Computed values

When tetragonal Mo7W [#139] is calculated with EAM (force field), the unit cell volume is 251.0 Å³ and the number of formula units Z is 2. When orthorhombic ZrLu2O5 [#63] is calculated with SevenNet-l3i5 (machine-learned potential), the unit cell volume is 485.0 Å³, the number of atoms in the cell is 32 and the volume per atom is 15.16 Å³. We ran HSE03+SOC on orthorhombic Al3BP3Sb [#25] and found that its unit cell volume (16 atoms) is 320.1 Å³. We ran r²SCAN on orthorhombic PtNi2B [#63] and found that its unit cell volume (Z = 4) is 167.0 Å³ and its volume per atom is 10.44 Å³. We ran GGA-PBE on hexagonal BiAg2Au [#187] and found that its unit cell volume is 87.63 Å³ and its number of atoms in the cell is 4. We ran rev-vdW-DF2 on rhombohedral Ti3ZrS8 [#166] and found that its unit cell volume (hexagonal axes) is 734.8 Å³ and its number of formula units Z is 3. We ran GGA-PBE on tetragonal NiCo2As [#82] and found that its unit cell volume (32 atoms) is 383.0 Å³. When monoclinic LuLa3O6 [#8] is calculated with DFT-LDA, the unit cell volume is 294.1 Å³ and the number of atoms in the cell is 20. When hexagonal In2RuZr6 [#189] is calculated with GGA-PBEsol, the unit cell volume (9 atoms) is 190.7 Å³ and the volume per atom is 21.19 Å³. When tetragonal Zn4MgSe2Te3 [#119] is calculated with HSE, the unit cell volume (20 atoms) is 545.6 Å³. We ran GGA-PBE on Ti6Si2B [P-62m] and found that its unit cell volume is 132.4 Å³ and its number of formula units Z is 1. When monoclinic Pd4Nb4Si3Ge [#6] is calculated with PET-OMAD-S (machine-learned potential), the unit cell volume (12 atoms) is 179.6 Å³.